First-principles data

Co2MnGa (Pm-3m, #221) by GGA-PBEsol → mean atomic volume 11.2 Å^3/atom